{"formula": "orthorhombic Pb₂OClF", "sg": "Cmme", "xc": "r2SCAN", "averaged Pb self-IFC [N/m]": 114, "averaged O self-IFC [N/m]": 128, "averaged Cl self-IFC [N/m]": 27, "averaged F self-IFC [N/m]": 50}
{"formula": "MoO(SO4)", "sg": "P-1", "xc": "r²SCAN+U", "averaged Mo self-IFC [N/m]": 451, "averaged S self-IFC [N/m]": 1214, "averaged O self-IFC [N/m]": 347}
{"formula": "cubic Tm₃Au₃Sb₄", "sg": "I-43d", "xc": "r2SCAN", "averaged Tm self-IFC [N/m]": 77, "averaged Au self-IFC [N/m]": 117, "averaged Sb self-IFC [N/m]": 120}
{"formula": "triclinic CuZnP₂O₇", "sg": "P-1", "xc": "r2SCAN", "averaged Cu self-IFC [N/m]": 213, "averaged Zn self-IFC [N/m]": 146, "averaged P self-IFC [N/m]": 999, "averaged O self-IFC [N/m]": 367}